DFT results

r²SCAN predicts that monoclinic yttrium aluminum germanide Y<sub>10</sub>Al<sub>4</sub>Ge<sub>11</sub> [C2/m, #12] has a volume of 21.4 Å³/atom. r²SCAN predicts that trigonal InAlTeO<sub>6</sub> [P-31c, #163] (at T = 600 K) has a lattice thermal conductivity of 7.1 W/(m K), an isotopically pure lattice thermal conductivity of 7.2 W/(m K), a lattice thermal conductivity in 100 nm grains of 5.1 W/(m K), a lattice thermal diffusivity of 2.1 mm²/s, an isochoric heat capacity of 3.38 MJ/(m³ K) and a heat capacity weighted anharmonic linewidth percent of frequency of 1.8. r²SCAN gives triclinic ordered AgCd<sub>0.5</sub>Zn<sub>1.5</sub>GaS<sub>4</sub> [P1, #1] a formation energy of -0.78 eV/atom. r2SCAN+rVV10 gives orthorhombic PBr<sub>5</sub> [Pbcm, #57] a vibrational free energy (50 K) of 26 meV/atom, a vibrational free energy (100 K) of 18 meV/atom, a vibrational free energy (200 K) of -11 meV/atom, a vibrational free energy (298 K) of -51 meV/atom, a vibrational free energy (600 K) of -215 meV/atom and a vibrational free energy (1000 K) of -492 meV/atom. r²SCAN predicts that K2RhTe3O12 [R-3m] has a sizes of spin moments (with spin-orbit coupling, Rh) of 0.50 μB. isotropic Eliashberg theory in r2SCAN predicts that trigonal Nb<sub>4</sub>C<sub>3</sub>Cl<sub>2</sub> [P-3m1, #164] (spin-orbit: if heavy) has a superconducting temperature by isotropic Eliashberg theory of 7.1 K. LDA predicts that hexagonal close-packed Ti (shear strain of +4.5% between the [11-20] and [1-100] directions) has a lowest optical phonon at the zone centre (negative if imaginary) of 107.4 cm⁻¹. MACE-MPA-0 (machine-learned potential) gives monoclinic ordered AgZn<sub>0.5</sub>Cd<sub>0.5</sub>In<sub>0.5</sub>Ga<sub>0.5</sub> [Pm, #6] (SL with (m, n) = (2, 2)) (remark: doubtful: the cells may differ in a second way, such as a distortion that only some of them made, so their differences needn't come from the stated change) a volume of 19.5 Å³/atom.